Calculated properties

HSE06 hybrid DFT run on orthorhombic strontium pyroborate (Sr₂B₂O₅) (Immm) finished: theoretical min. direct gap = 4.853 eV